Simulation summary

[DFT-r2SCAN] La8PtGa2 (C2/m, No. 12): field gradient Vzz (Ga) = -2.67 ×10²¹ V/m², field gradient's asymmetry (Ga) = 0.92, quadrupole coupling size (Ga) = 11.1 MHz, highest NQR line (Ga) = 6.26 MHz
[r2SCAN+rVV10] GaTeCl (Pnnm, No. 58): rms displacement at 298 K (Ga, a) = 0.111 Å, rms displacement at 298 K (Ga, b) = 0.129 Å, rms displacement at 298 K (Ga, c) = 0.110 Å, rms displacement at 298 K (Te, a) = 0.113 Å, rms displacement at 298 K (Te, b) = 0.121 Å, rms displacement at 298 K (Te, c) = 0.102 Å
[DFT-r2SCAN] Sc4GaN2S (P-6m2): reflectance (450 nm) = 37 %, reflectance (550 nm) = 40 %, reflectance (633 nm) = 38 %, reflectance (650 nm) = 38 %
[DFT-r2SCAN] Mg2HgS3 (Cmc21), (110) surface: surface ionization energy = 6.58 eV
[TM] BiGaTeO6 (P312), (11-20) surface, 10.4 Å film: surface ionization energy = 6.98 eV
[DFT-r2SCAN] SrCuIn6 (P4/mmm, No. 123): interband ε2 (0.5 eV) = 92, interband ε2 (0.75 eV) = 46, interband ε2 (1 eV) = 39, interband ε2 (1.25 eV) = 32, interband ε2 (1.5 eV) = 31, interband ε2 (2 eV) = 24
[DFT-r2SCAN] Hf2GaAl3 (R-3m, No. 166): states at the Fermi level per eV per atom of its element (Hf 5d) = 0.56, states at the Fermi level per eV per atom of its element (Ga 4s) = 0.010, states at the Fermi level per eV per atom of its element (Ga 4p) = 0.039, states at the Fermi level per eV per atom of its element (Al 3p) = 0.027
[r2SCAN + spin-orbit coupling] LaI3 (Cmcm, No. 63), p-type conduction: Seebeck coefficient at 300 K (doping 1e+18 per cm³) = 451 μV/K, Seebeck coefficient at 300 K (doping 1e+19 per cm³) = 258 μV/K, Seebeck coefficient at 300 K (doping 1e+20 per cm³) = 100 μV/K, Seebeck coefficient at 300 K (doping 1e+21 per cm³) = 30 μV/K
[HSE06+D3] HfSn2SSe5 (P3m1), +1.5% uniaxial strain along [1-100], other dimensions held: calculated band gap = 1.35 eV
[DFT-r2SCAN] Pt5GeSb (P4/mmm): interband ε2 (3 eV) = 17, interband ε2 (5 eV) = 8.1
[DFT-HSE06] Rb2SiCl5F (I4mm): calculated band gap = 5.00 eV
[DFT-r2SCAN] Gd2VO4(AsO4) (I-4m2), at 600 K: lattice thermal conductivity within one 100 nm grain (a) = 3.0 W/(m K), lattice thermal conductivity within one 100 nm grain (b) = 3.0 W/(m K), lattice thermal conductivity within one 100 nm grain (c) = 3.8 W/(m K)
[DFT-r2SCAN] HfZrRu2 (P4/mmm): resistivity times mean free path along worst axis = 20.2 ×10⁻¹⁶ Ω m²
[DFT-r2SCAN] ZrNbCr4 (F-43m, No. 216): colour CIELAB (L*) = 85, colour CIELAB (a*) = -3, colour CIELAB (b*) = 5, colour CIELAB (C*) = 5
[HSEsol] MgCdO2 (R-3m, No. 166): energy of formation = -1.93 eV/atom
[HSE06 + spin-orbit coupling] Ba5OSe4 (I4, No. 79), p-type conduction: Seebeck coefficient at 300 K (doping 1e+18 per cm³) = 528 μV/K, Seebeck coefficient at 300 K (doping 1e+19 per cm³) = 335 μV/K, Seebeck coefficient at 300 K (doping 1e+20 per cm³) = 173 μV/K, Seebeck coefficient at 300 K (doping 1e+21 per cm³) = 73 μV/K
[r2SCAN+rVV10] C12H17NO7 (C2, No. 5): electron density of states mass = 6.6 m_e, effective density of conduction states at 300 K = 4.3e+20 per cm³, distance to the next conduction band = 0.01 eV, hole density of states mass = 14 m_e, effective density of valence states at 300 K = 1.3e+21 per cm³, distance to the next valence band = 0.01 eV
[r2SCAN+U] Rb3Ca2PuO6 (C2/m): magnetisation = 0.17 T
[DFT-HSE06] glassy O66.67Si33.33, Bi atom occupying a Si site, mean over sites (remark: this method failed its lab check; a learned potential made the glass; HSE06 spreads holes too much in silica): transition level above valence band (+1/0) = 1.80 eV, transition level below conduction band (+1/0) = 5.69 eV, transition level above valence band (0/-1) = 2.86 eV, transition level below conduction band (0/-1) = 4.64 eV
[DFT-r2SCAN] Ni4CuSb (C2/m): plasma frequency = 4.76 eV, rms Fermi velocity = 4.05 ×10⁵ m/s, resistivity times mean free path = 9.40 ×10⁻¹⁶ Ω m², lowest plasma frequency = 4.04 eV, highest plasma frequency = 5.30 eV, resistivity times mean free path along best axis = 7.83 ×10⁻¹⁶ Ω m²
[DFT-HSE06] β-Ga2O3, defect pair of a N atom occupying an O lattice site and a Ge atom occupying a Ga lattice site (remark: the host may rearrange around Ge_Ga–N_O(+3)): transition level above valence band (+3/+2) = 0.76 eV, transition level below conduction band (+3/+2) = 3.43 eV
[r2SCAN+rVV10] SbN2Te2 (C2/m, No. 12): unscreened plasma energy of free electrons = 2.59 eV, least unscreened plasma energy over polarisations = 0.11 eV, lowest plasmon = 6.37 eV, interband onset = 0.30 eV, sunlight absorbed by an opaque piece = 65 %, daylight through a 10 nm film = 51 %
[r2SCAN+rVV10 and r2SCAN] GaC4N2H4Cl3 (C2/c, No. 15): electron Frohlich coupling = 5.85, mean longitudinal polar phonon = 27 meV
[DFT-r2SCAN] YPd2Au5 (Pbam, No. 55): states at the Fermi level per eV per atom of its element (Y 4d) = 0.40, states at the Fermi level per eV per atom of its element (Pd 4d) = 0.17, states at the Fermi level per eV per atom of its element (Au 5d) = 0.059